{"formula": "TiPaO4", "sg": "No. 13", "xc": "DFT-HSE06", "theoretical VBM–CBM gap [eV]": 1.48}
{"formula": "CdHgTe2", "sg": "No. 156", "xc": "GW (G0W0 from HSE06)", "theoretical VBM–CBM gap [eV]": 0.81}
{"formula": "Mn2Mo3O8", "sg": "P63mc", "xc": "r2SCAN0", "theoretical VBM–CBM gap [eV]": 3.65}
{"formula": "Ba3InRu2O9", "sg": "P-3m1", "xc": "DFT-HSE06", "theoretical VBM–CBM gap [eV]": 0.00}
{"formula": "SiB6", "sg": "No. 221", "xc": "BLYP", "theoretical VBM–CBM gap [eV]": 0.00, "experiment": "SiB6 (Pnnm): band gap = 0.5 eV (approximate)"}
{"formula": "Cr5InSe8", "sg": "No. 12", "xc": "DFT-HSE06", "theoretical VBM–CBM gap [eV]": 0.86}
{"formula": "V3B4", "sg": "Immm", "case": "+3% uniaxial strain along [001], other dimensions held", "xc": "r2SCAN+rVV10", "theoretical VBM–CBM gap [eV]": 0.00}
{"formula": "In2Tl3I5", "sg": "No. 12", "xc": "HISS", "theoretical VBM–CBM gap [eV]": 2.41}
{"formula": "Ni3CoTi4", "sg": "No. 2", "case": "P-1 atomic arrangement with 38% mixed pairs", "xc": "DFT-PBEsol", "theoretical VBM–CBM gap [eV]": 0.00}
{"formula": "V4Pb7O8F18", "sg": "No. 14", "xc": "DFT-HSE06", "theoretical VBM–CBM gap [eV]": 3.70}
{"formula": "Hg5SSe4", "sg": "No. 82", "xc": "DFT-r2SCAN", "theoretical VBM–CBM gap [eV]": 0.00}
{"formula": "Be2Zn4Se4STe", "sg": "P1", "xc": "SCAN+rVV10", "theoretical VBM–CBM gap [eV]": 2.11}
{"formula": "Co3Ni3Te2O16", "sg": "No. 8", "xc": "DFT-HSE06", "theoretical VBM–CBM gap [eV]": 0.32}
{"formula": "Zn2PtSr", "sg": "No. 63", "xc": "DFT-r2SCAN", "theoretical VBM–CBM gap [eV]": 0.00}
{"formula": "AlGa2In3P6", "sg": "No. 6", "case": "[010], [100] shear strain component = +4.5%", "xc": "HSE06@PBE", "theoretical VBM–CBM gap [eV]": 1.77}
{"formula": "Cu2BaSe4", "sg": "No. 88", "xc": "HSE12s", "theoretical VBM–CBM gap [eV]": 0.00}